ScCsTe2 (R-3m); r2SCAN shifted to the HSE06 gap + SOC; n∞: 2.65; high-frequency dielectric constant ε∞: 7.01; refractive index at a wavelength of 589 nm: 3.28; double refraction at long wavelengths: 0.197; optical anisotropy Δn (589 nm): 0.548; lowest photon energy with direct absorption coefficient α_dir ≥ 1 μm⁻¹: 1.86 eV
B3 beryllium telluride; DFT-PBEsol; electron effective mass: 0.34 m₀
Sn3AgTe4 (I4/mmm); r2SCAN+rVV10; formation enthalpy: -0.22 eV per atom
C26H24Cl2CoN4O8 (P-1); r2SCAN+rVV10; 2p-projected electron count per C site in the occupied bands: 2.5; barycentre of the filled part of the C 2p band referenced to the valence band edge Ev: -5.87 eV; 2p-projected electron count per O site in the occupied bands: 4.8; barycentre of the filled part of the O 2p band referenced to the valence band edge Ev: -4.50 eV; 3p-projected electron count per Cl site in the occupied bands: 5.1; barycentre of the filled part of the Cl 3p band referenced to the valence band edge Ev: -4.07 eV
huntite-type neodymium gallium borate, gallium vacancy (V(Ga)), in the growth environment that most promotes this defect; r2SCAN with HSE06 band edges; formation energy for EF in the middle of the band gap: 2.23 eV
Fm-3m BaO (100)/P-4m2 InGaP2 (100) [zincblende (110)] stack; r2SCAN+rVV10 with HSE06 band edges; band offset VBM(BaO) − VBM(InGaP2): -1.16 eV; band offset CBM(BaO) − CBM(InGaP2): 0.287 eV
Mg2Au8Ga (Immm); DFT-r2SCAN; 5d-projected electron count per Au site in the occupied bands: 9.7; occupied Au 5d band centre relative to EF: -4.71 eV; 4s-projected electron count per Ga site in the occupied bands: 1.4; occupied Ga 4s band centre relative to EF: -7.37 eV; 4p-projected electron count per Ga site in the occupied bands: 2.7; occupied Ga 4p band centre relative to EF: -4.19 eV
P61 In2Se3 (10-10) covered by I4/mmm Ba2ZnN2 (101); r2SCAN+rVV10; interface separation energy: 1.11 J/m²; shortest interatomic distance across the interface: 2.11 Å; interfacial dipole: -2.84 eV
P63/mmc WS2 (0001) covered by P-3m1 SrMg2Sb2 (0001); r2SCAN+rVV10; interface separation energy: 0.372 J/m²; shortest interatomic distance across the interface: 2.85 Å; interfacial dipole: -0.0809 eV
Al2Au8Pd (C2/m); DFT-r2SCAN; bare plasma frequency ωpl: 6.56 eV; root-mean-square Fermi velocity: 9.58 ×10⁵ m/s; product of resistivity and mean free path: 11.4 ×10⁻¹⁶ Ω m²; minimum unscreened plasma frequency: 5.97 eV; Drude plasma energy (maximum over directions): 7.05 eV; ρλ along the most favorable axis: 10.2 ×10⁻¹⁶ Ω m²
Sn4CuRh3Ca2 (P-4m2); DFT-r2SCAN; interband imaginary permittivity ε″ at 0.5 eV: 95; interband imaginary permittivity ε″ at 0.75 eV: 52; interband imaginary permittivity ε″ at 1 eV: 31; interband imaginary permittivity ε″ at 1.25 eV: 23; interband imaginary permittivity ε″ at 1.5 eV: 14; interband imaginary permittivity ε″ at 2 eV: 9.0
Ga2Ba5Se8 (Cmce); r2SCAN+rVV10; K/μ: 1.78; longitudinal sound velocity vL: 3.46 km/s; vt: 1.96 km/s; average sound speed v_avg: 2.18 km/s; Debye temperature θD: 209 K; minimum lattice thermal conductivity κ_min: 0.43 W m-1 K-1
FeLiGeO4 (Imma); r2SCAN+U; formation energy relative to the convex hull: 20 meV per atom; mass per unit volume: 4.65 g/cm3
La3Cr2CmV2O12 (Pmm2); r2SCAN+U shifted to the HSE06 gap; theoretical absorption onset relative to the band gap: 0.39 eV; lowest photon energy with direct absorption coefficient α_dir ≥ 10 μm⁻¹: 2.89 eV; absorption coefficient at 589 nm from direct transitions: 0.00 per μm; photovoltaic efficiency limit of a 0.5 μm film from direct optical transitions: 3.9 %
Mn5SiB2 (I4/mcm), neutral boron vacancy (V(B)), B-rich limit; DFT-r2SCAN; formation enthalpy: 2.04 eV
BaVN2 (Cmce), at 600 K; DFT-r2SCAN; phonon frequency below which 50% of the heat is carried for a grain size of 100 nm: 85 cm⁻¹; phonon frequency below which 90% of the heat is carried for a grain size of 100 nm: 382 cm⁻¹